Calculated properties

Ga2B2P3Sb in R3m, No. 160, +1.5% (0001) biaxial strain / DFT-r2SCAN / mean electron effective mass: 0.21 electron masses
Nb5Ge2Sb in I4/mcm / DFT-r2SCAN / quadrupole coupling size (Sb): 106 MHz / highest NQR line (Sb): 31.8 MHz